{"compound": "Br4 Co1 K1 Na1", "space_group": "P21/m, #11", "method": "r2SCAN+U+rVV10", "nearest neighbours (Co–Br) [Å]": 2.39, "nearest neighbours (Na–Br) [Å]": 2.93, "nearest neighbours (K–Br) [Å]": 3.17}
{"compound": "Be1 H1 V1", "space_group": "Cmcm, #63", "method": "r²SCAN", "nearest neighbours (V–H) [Å]": 1.83, "nearest neighbours (Be–Be) [Å]": 2.02}
{"compound": "Au7 Rb3", "space_group": "Cmmm, #65", "method": "r²SCAN", "nearest neighbours (Au–Au) [Å]": 2.65, "nearest neighbours (Rb–Au) [Å]": 3.47}
{"compound": "Ga6 Hf1 Zn1", "space_group": "P4/mmm, #123", "method": "r²SCAN", "nearest neighbours (Zn–Ga) [Å]": 2.79, "nearest neighbours (Ga–Ga) [Å]": 2.82, "nearest neighbours (Hf–Ga) [Å]": 2.90}
{"compound": "Ca1 Ga2 Zn3", "space_group": "Immm, #71", "method": "r²SCAN", "nearest neighbours (Zn–Zn) [Å]": 2.45, "nearest neighbours (Ga–Ga) [Å]": 2.49, "nearest neighbours (Zn–Ga) [Å]": 2.51, "nearest neighbours (Ca–Zn) [Å]": 3.00}
{"compound": "Rb3Al2Bi3", "space_group": "Cmcm", "method": "r2SCAN+rVV10", "nearest neighbours (Al–Bi) [Å]": 2.74, "nearest neighbours (Rb–Bi) [Å]": 3.59}
{"compound": "Ca1 Nb1 O6 V1", "space_group": "P-31c, #163", "method": "r²SCAN", "nearest neighbours (V–O) [Å]": 1.87, "nearest neighbours (Nb–O) [Å]": 1.98, "nearest neighbours (Ca–O) [Å]": 2.38}
{"compound": "C4H7LiO2", "space_group": "P21/c", "method": "r2SCAN+rVV10", "nearest neighbours (H–C) [Å]": 1.09, "nearest neighbours (C–O) [Å]": 1.26, "nearest neighbours (Li–O) [Å]": 1.90}
{"compound": "Au5 Zr1", "space_group": "P-62m, #189", "method": "r²SCAN", "nearest neighbours (Au–Au) [Å]": 2.84, "nearest neighbours (Zr–Au) [Å]": 2.90}
{"compound": "C38H36", "space_group": "P-1, #2", "method": "r2SCAN+rVV10", "nearest neighbours (C–H) [Å]": 1.08, "nearest neighbours (C–C) [Å]": 1.25}
{"compound": "Mg1 Sc1 Zn10", "space_group": "Pmmm, #47", "method": "r²SCAN", "nearest neighbours (Zn–Zn) [Å]": 2.47, "nearest neighbours (Mg–Zn) [Å]": 2.91, "nearest neighbours (Sc–Zn) [Å]": 2.97}
{"compound": "F6 La1 Ti1", "space_group": "Immm, #71", "method": "r2SCAN+U", "nearest neighbours (Ti–F) [Å]": 1.97, "nearest neighbours (La–F) [Å]": 2.32}
{"compound": "Al4 Ca2 Pd3 Si1", "space_group": "P-4m2, #115", "method": "r²SCAN", "nearest neighbours (Pd–Al) [Å]": 2.51, "nearest neighbours (Al–Si) [Å]": 2.54, "nearest neighbours (Ca–Al) [Å]": 3.19}
{"compound": "Cs3Rb3ZnF8", "space_group": "R-3m", "method": "r²SCAN", "nearest neighbours (Zn–F) [Å]": 2.09, "nearest neighbours (Rb–F) [Å]": 2.74, "nearest neighbours (Cs–F) [Å]": 2.90}
{"compound": "Zr2Co15Ni2", "space_group": "R-3m", "method": "r²SCAN", "nearest neighbours (Co–Co) [Å]": 2.35, "nearest neighbours (Ni–Ni) [Å]": 2.39, "nearest neighbours (Zr–Ni) [Å]": 2.82}
{"compound": "Zr4PdCu3", "space_group": "Cm", "method": "r²SCAN", "nearest neighbours (Cu–Cu) [Å]": 2.62, "nearest neighbours (Pd–Cu) [Å]": 2.65, "nearest neighbours (Zr–Cu) [Å]": 2.67, "nearest neighbours (Zr–Pd) [Å]": 2.69}
{"compound": "VRh8Pt2", "space_group": "P-1", "method": "r²SCAN", "nearest neighbours (V–Pt) [Å]": 2.65, "nearest neighbours (Rh–Pt) [Å]": 2.66, "nearest neighbours (Rh–Rh) [Å]": 2.67, "nearest neighbours (V–Rh) [Å]": 2.68}
{"compound": "B4 H16 K1 Y1", "space_group": "Cmcm, #63", "method": "r²SCAN", "nearest neighbours (B–H) [Å]": 1.20, "nearest neighbours (Y–H) [Å]": 2.29, "nearest neighbours (K–H) [Å]": 2.66}
{"compound": "La6As2P3Se", "space_group": "C2/m", "method": "r2SCAN+rVV10", "nearest neighbours (La–P) [Å]": 2.99, "nearest neighbours (La–As) [Å]": 3.05, "nearest neighbours (La–Se) [Å]": 3.11}
{"compound": "Ga2 Pd1 Sr1 Zn1", "space_group": "I-4m2, #119", "method": "r²SCAN", "nearest neighbours (Pd–Ga) [Å]": 2.55, "nearest neighbours (Zn–Ga) [Å]": 2.55, "nearest neighbours (Sr–Pd) [Å]": 3.39}
{"compound": "BiMgMn2O6", "space_group": "R3", "method": "r2SCAN+U", "nearest neighbours (Mn–O) [Å]": 1.92, "nearest neighbours (Mg–O) [Å]": 2.15, "nearest neighbours (Bi–O) [Å]": 2.31}
{"compound": "CdS", "space_group": "R3m", "method": "r2SCAN+rVV10", "nearest neighbours (Cd–S) [Å]": 2.53}
{"compound": "As2 La4 P1 Te1", "space_group": "P2/m, #10", "method": "r2SCAN+rVV10", "nearest neighbours (La–As) [Å]": 3.02, "nearest neighbours (La–P) [Å]": 3.08, "nearest neighbours (La–Te) [Å]": 3.19}
{"compound": "Cs4 Te4 V1", "space_group": "P42/nmc, #137", "method": "r2SCAN+rVV10", "nearest neighbours (V–Te) [Å]": 2.57, "nearest neighbours (Cs–Te) [Å]": 3.87}
{"compound": "NbO2", "space_group": "Pbca", "method": "r²SCAN", "nearest neighbours (Nb–O) [Å]": 2.02}
{"compound": "Na2 Np1 S4 Tl1", "space_group": "P2/m, #10", "method": "r²SCAN", "nearest neighbours (Np–S) [Å]": 2.55, "nearest neighbours (Na–S) [Å]": 2.84, "nearest neighbours (Tl–S) [Å]": 2.98}
{"compound": "Hf2 N4 Ni1 Y1", "space_group": "Cmcm, #63", "method": "r²SCAN", "nearest neighbours (Ni–N) [Å]": 1.95, "nearest neighbours (Hf–N) [Å]": 2.15, "nearest neighbours (Y–N) [Å]": 2.33}
{"compound": "Na3 O4 Rb1 Sn1", "space_group": "I41/a, #88", "method": "r²SCAN", "nearest neighbours (Sn–O) [Å]": 1.96, "nearest neighbours (Na–O) [Å]": 2.21, "nearest neighbours (Rb–O) [Å]": 2.96}
{"compound": "Sm3NiAlS7", "space_group": "P63", "method": "r²SCAN", "nearest neighbours (Al–S) [Å]": 2.22, "nearest neighbours (Ni–S) [Å]": 2.44, "nearest neighbours (Sm–S) [Å]": 2.81}
{"compound": "Ga2 Mg5 Zn12", "space_group": "C2/m, #12", "method": "r²SCAN", "nearest neighbours (Zn–Zn) [Å]": 2.52, "nearest neighbours (Zn–Ga) [Å]": 2.63, "nearest neighbours (Mg–Zn) [Å]": 2.79}
{"compound": "2H-AgInO2", "space_group": "P63/mmc, #194", "method": "r²SCAN", "nearest neighbours (Ag–O) [Å]": 2.08, "nearest neighbours (In–O) [Å]": 2.18}
{"compound": "Al1 Hf1 Nb2", "space_group": "P21/m, #11", "method": "r²SCAN", "nearest neighbours (Nb–Al) [Å]": 2.77, "nearest neighbours (Nb–Nb) [Å]": 2.77, "nearest neighbours (Hf–Al) [Å]": 2.85}